ordered TiTa1.5Nb0.5 in P21/m, monoclinic / r²SCAN / states at the Fermi level 1.39 per eV per atom
CaZn4Ga3 in P4/mmm, tetragonal / r²SCAN / states at the Fermi level 0.28 per eV per atom
Ca5In2As in I4/mcm, tetragonal / r²SCAN / states at the Fermi level 0.46 per eV per atom
NbV2Mn3 in P4/mmm, tetragonal / r²SCAN / states at the Fermi level 0.45 per eV per atom
LaBi2Cu2O4Se2 in I4/mmm / r2SCAN+rVV10 / states at the Fermi level 0.21 per eV per atom
NiCu3Al6 in P3m1, trigonal / r²SCAN / states at the Fermi level 0.26 per eV per atom
Y3Pd2Ag2 in Cmmm, orthorhombic / r²SCAN / states at the Fermi level 0.61 per eV per atom
V2CrRh in P4/mmm, tetragonal / r²SCAN / states at the Fermi level 0.66 per eV per atom
LaS in P63/mmc, hexagonal / r2SCAN+rVV10 / states at the Fermi level 0.20 per eV per atom
YSc5As6 in C2/m, monoclinic / r²SCAN / states at the Fermi level 0.10 per eV per atom
Ca2Ag3Al5 in Ibam / r²SCAN / states at the Fermi level 0.41 per eV per atom
CaPd5 in P6/mmm / r²SCAN / states at the Fermi level 0.89 per eV per atom
Hf2Al3Ge2 in C2/m, monoclinic / r²SCAN / states at the Fermi level 0.37 per eV per atom
Sc6MgAl2 in P42/mnm, tetragonal / r²SCAN / states at the Fermi level 0.81 per eV per atom
CaLa3Pd12 in P4/mmm, tetragonal / r²SCAN / states at the Fermi level 0.27 per eV per atom
Nb2InB in R-3m, rhombohedral / r²SCAN / states at the Fermi level 0.23 per eV per atom
Mg2Ni3Ir in P63/mmc, hexagonal / r²SCAN / states at the Fermi level 0.47 per eV per atom
Pd6SnTe2 in I4mm, tetragonal / r²SCAN / states at the Fermi level 0.40 per eV per atom
Sc5Ni4In in P4/mmm, tetragonal / r²SCAN / states at the Fermi level 0.64 per eV per atom
SrIn2GeSi in P3m1 / r²SCAN / states at the Fermi level 0.081 per eV per atom
Sc3P2S in Immm, orthorhombic / r²SCAN / states at the Fermi level 0.27 per eV per atom
Pt3AgP in C2/m / r²SCAN / states at the Fermi level 0.32 per eV per atom
La2Pd2In in Immm / r²SCAN / states at the Fermi level 0.70 per eV per atom
Y8CSe3S4 in R-3m / r²SCAN / states at the Fermi level 0.40 per eV per atom
ScMo2 in P63/mmc, hexagonal / r²SCAN / states at the Fermi level 1.07 per eV per atom
Mg2Zn2In in Cmmm, orthorhombic / r²SCAN / states at the Fermi level 0.32 per eV per atom
SmIr4B4 in P42/n / r²SCAN / states at the Fermi level 0.25 per eV per atom
Ca2IrAg in P4/mmm, tetragonal / r²SCAN / states at the Fermi level 0.27 per eV per atom
RhCu2Zn6 in C2/m / r²SCAN / states at the Fermi level 0.26 per eV per atom
Zr5NbRu6 in Immm, orthorhombic / r²SCAN / states at the Fermi level 0.41 per eV per atom
ScMgPd2Al4 in Amm2, orthorhombic / r²SCAN / states at the Fermi level 0.35 per eV per atom
TiFe2Pd6 in Fmmm, orthorhombic / r²SCAN / states at the Fermi level 0.50 per eV per atom